First-principles data

crystal	symmetry	functional	maximum local magnetic moment [μB]	saturation magnetisation μ_0M_s [T]	min(E$_{non}$-FM) − E$_{FM}$ [meV per magnetic atom]
TiF2	Fm-3m	DFT-r2SCAN	1.46	0.00	-2.6